Computed values

C3In2N3Ti8 in #164 was studied in r²SCAN, where its states at the Fermi level equals 0.35 per eV per atom.

low-temperature H4Mg2Ni was studied in r²SCAN, where its mean Bader charge (Mg) equals 1.65 e, its mean Bader charge (Ni) equals -0.67 e and its mean Bader charge (H) equals -0.66 e.

CdN8Na4U3 in #166 was studied in HSE06, where its calculated band gap equals 2.27 eV.

Within r2SCAN+rVV10, HgC4N3H5Cl2 in #11 is found to have a bulk over shear modulus of 2.63, a longitudinal sound speed of 2.77 km/s, a transverse sound speed of 1.39 km/s, a mean sound speed of 1.56 km/s, a Debye temperature of 202 K and a minimum lattice thermal conductivity of 0.59 W/(m K).

Within r2SCAN with HSE06 band edges, a hydrogen interstitial in N10Si7Sr in #7 is found to have a transition level above valence band (+1/-1) of 3.10 eV and a transition level below conduction band (+1/-1) of 2.22 eV.

Boron-site beryllium in B3NdO6 in #15 (lattice site 4e (0, 0.78, 0.25), growth environment where the defect forms most readily) was studied in r2SCAN with HSE06 band edges (remark: further charges may be stable), where its formation energy with Fermi level in mid gap equals -0.90 eV.

Within r²SCAN, CuLiMg3Se4 in #215 (spin polarization neglected) is found to have a density of 3.58 g/cm³ and a cohesive energy of 3.51 eV/atom.

HfTa2 in #187 was studied in MACE-MPA-0 (machine-learned potential), where its formation energy equals 0.22 eV/atom.

Na3Ga2RhO6 in C2/m was studied in r2SCAN shifted to the HSE06 gap, where its refractive index at long wavelengths equals 1.93, its electronic permittivity equals 3.72, its refractive index at 589 nm equals 1.97, its birefringence at long wavelengths equals 0.140, its birefringence at 589 nm equals 0.155 and its Abbe number equals 35.

InSbTe4 in P-1 was studied in HSE06, where its calculated band gap equals 0.00 eV.

C glass (2.484 g/cc) was studied in r2SCAN+rVV10 (remark: a learned potential made the glass), where its pressure equals 3.0 GPa.

Within r²SCAN, BaCu2Sn2 in C2/m is found to have a mean Bader charge (Ba) of 1.27 e, a mean Bader charge (Cu) of -0.37 e and a mean Bader charge (Sn) of -0.27 e.

Within r²SCAN, AlBiO3 in #26 (for T = 300 K) is found to have a lattice thermal conductivity of 4.4 W/(m K), an isotopically pure lattice thermal conductivity of 4.4 W/(m K), a lattice thermal conductivity in 100 nm grains of 3.1 W/(m K), a lattice thermal diffusivity of 1.7 mm²/s, an isochoric heat capacity of 2.67 MJ/(m³ K) and a heat capacity weighted anharmonic linewidth percent of frequency of 4.0.

Holes in Ag2Al2GeO6 in #12 was studied in r2SCAN + spin-orbit coupling, where its Seebeck coefficient at 900 K (doping 1e+18 per cm³) equals 767 μV/K, its Seebeck coefficient at 900 K (doping 1e+19 per cm³) equals 569 μV/K, its Seebeck coefficient at 900 K (doping 1e+20 per cm³) equals 370 μV/K and its Seebeck coefficient at 900 K (doping 1e+21 per cm³) equals 173 μV/K.

Cu2Ga2Se3Te in #5 was studied in HSE06 + spin-orbit coupling, where its undoped Seebeck coefficient (best conducting, 900 K) equals -456 μV/K, its undoped Seebeck coefficient (second, 900 K) equals -465 μV/K and its undoped Seebeck coefficient (third, 900 K) equals -466 μV/K.

Within HSE06, VS2 in P42/mnm is found to have a lowest optical phonon at the zone centre (negative if imaginary) of 53.06 cm⁻¹.